Co$_2$Si(001) on a Ca$_5$P$_3$O$_{12}$F(10$\bar{1}$1) substrate by r2SCAN+rVV10 with HSE06 band edges (remark: this method failed a lab check: a barrier's change between two metals on one substrate) → Schottky barrier Φ$_n$ 3.52 eV, Schottky barrier Φ$_p$ 4.03 eV